DFT results

Formula; Space group; Method; Volume of the conventional unit cell (Z = 2) [Å³]
AgSr2PI2; P6_3/mmc; r²SCAN+rVV10; 394.3